DFT results

With r²SCAN, we obtain for Ag₂B₂TeS₃(101̄) (No. 5) a surface energy of 0.3 J/m².
With r2SCAN+rVV10, we obtain for ZrCuSiAs(110) (No. 129) a surface energy of 1.8 J/m².
With r2SCAN+rVV10, we obtain for the (110) surface of Hf2Sb3Te (Pnnm) a surface energy of 0.8 J/m².
Calculations on InGa₄P₅(112̄0) (No. 160) (3.9 Å thick layer) with r²SCAN yield a surface energy of 0.6 J/m².
Calculations on Cu₂CdSiTe₂S₂(001) (No. 42) with r2SCAN+rVV10 (remark: may be polar) yield a surface energy of 0.8 J/m².
With HISS, we obtain for the (100) surface of SrIr2Ge2 (I4/mmm) (6.3 Å film) (remark: doubtful: it includes the strain energy of another functional's geometry) a surface energy of 1.6 J/m².
Calculations on CeOs₄B₄(100) (No. 86) (terminated by a half layer of Ce over Os) with r²SCAN yield a surface energy of 2.5 J/m².
With r²SCAN, we obtain for TaVSi(001) (No. 62) (7.8 Å thick layer) a surface energy of 3.0 J/m².
With r2SCAN+rVV10, we obtain for the (100) facet of ZnSe (zinc monoselenide) a surface energy of 0.7 J/m². In the lab, ZnSe (F-43m) shows a surface energy of 0.6 J/m² ((110) face, fracture energy, fracture experiments).
With r²SCAN, we obtain for SrPd₇ClF₁₅(101̄1) (No. 146) a surface energy of 0.6 J/m².
Calculations on Fe₆Ga₂B(311) (No. 225) with r²SCAN yield a surface energy of 1.8 J/m².
With r²SCAN, we obtain for Mg₃Sn₂O₇(100) (No. 36) (terminated by O over Mg) a surface energy of 1.3 J/m².
With r²SCAN, we obtain for Y₂Pd₂In(110) (No. 127) (terminated by a half layer of In over Y) a surface energy of 1.4 J/m².
With r²SCAN, we obtain for Mg₂TiO₃(101̄1) (No. 194) (remark: may be polar) a surface energy of 1.6 J/m².
With r2SCAN+D4, we obtain for yttrium hypocarbide electride(101̄7) (No. 166) a surface energy of 1.1 J/m².
With r²SCAN, we obtain for Zr₂Ni₂Ag(101) (No. 127) (8.9 Å thick layer) a surface energy of 2.0 J/m².
Calculations on Y₄AuGa₁₂(100) (No. 229) with r²SCAN yield a surface energy of 1.1 J/m².
Calculations on Ta₃WOs(110) (No. 107) with r²SCAN yield a surface energy of 3.0 J/m².
With r²SCAN, we obtain for the (11-20) surface of LaMoN3 (R3c) a surface energy of 1.2 J/m².
Calculations on Mg₂InN(112̄0) (No. 166) (9.6 Å thick layer) with PBEsol yield a surface energy of 1.2 J/m².
With r²SCAN, we obtain for SrAg₂Sn₂(101) (No. 139) a surface energy of 0.7 J/m².
With r²SCAN, we obtain for the (11-1) surface of LiZn6Mo16TcO56 (P1) (remark: may be polar) a surface energy of 0.3 J/m².
Calculations on layered perovskite NaLaTiO₄(100) (terminated by NaLaTiO₄ over NaLaTiO₄) with r²SCAN yield a surface energy of 1.0 J/m².
With r²SCAN, we obtain for Pt₃Si₂(101) (No. 11) a surface energy of 1.2 J/m².